We ran HISS on Ru4CoAu4 (I4/mmm) (remark: doubtful) and found that its cell volume V (18 atoms) is 286.3 Å³.
We ran r2SCAN on NaBeP (sodium beryllium phosphide) (P6_3/mmc, No. 194) and found that its unit-cell volume (6 atoms) is 102.3 Å³.
We ran PBEsol on TiTa2NbC4 (P4/mmm) and found that its unit cell volume (8 atoms) is 85.82 Å³.
We ran PET-OMat-S (machine-learned potential) on Ga2PAs (P-4m2) and found that its unit cell volume is 178.4 Å³ and its number of formula units Z is 2.